DFT results

- ZrIrSb [F-43m]: r²SCAN conventional cell volume 253.7 Å³, number of atoms in the cell 12
- scandium oxysulfide (Sc₂O₂S) [P3̄m1, No. 164]: r²SCAN conventional cell volume (Z = 1) 67.58 Å³
- niobium dioxide (NbO₂) [Pbca, No. 61]: r²SCAN conventional cell volume (Z = 8) 280.1 Å³
- SnTi₃Ho [Pmma, No. 51]: r²SCAN conventional cell volume 847.6 Å³, number of formula units Z 8, volume per atom 21.19 Å³
- AlCu₂Co₂ [I4/mmm, No. 139]: EAM (force field) conventional cell volume (Z = 2) 124.2 Å³
- RbF₂ [I4/mmm, No. 139]: MS-PBEl conventional cell volume 128.9 Å³, number of formula units Z 2, volume per atom 21.48 Å³
- Sn₂MgF₆ [P2₁/c, No. 14]: r²SCAN conventional cell volume 334.1 Å³, number of atoms in the cell 18
- In₄CdZnS₈ [F4̄3m, No. 216]: r²SCAN conventional cell volume (56 atoms) 1256 Å³
- Cu₂RbCl₂I [P2₁/m, No. 11]: SevenNet-l3i5 (machine-learned potential) (remark: doubtful: it relaxed to a cell whose proportions differ from the given one's by over 8%) conventional cell volume (Z = 2) 347.4 Å³
- AlHf₄C₂Se [P6̄m2, No. 187]: SG4 conventional cell volume 126.8 Å³, number of formula units Z 1
- SnGaCo₃S₂ [R3̄m, No. 166]: PET-OMat-S (machine-learned potential) conventional cell volume (hexagonal axes) 312.3 Å³, number of formula units Z 3
- C₂P₄O₄Se₃ [C2/c, No. 15]: r2SCAN+D4 conventional cell volume (52 atoms) 1017 Å³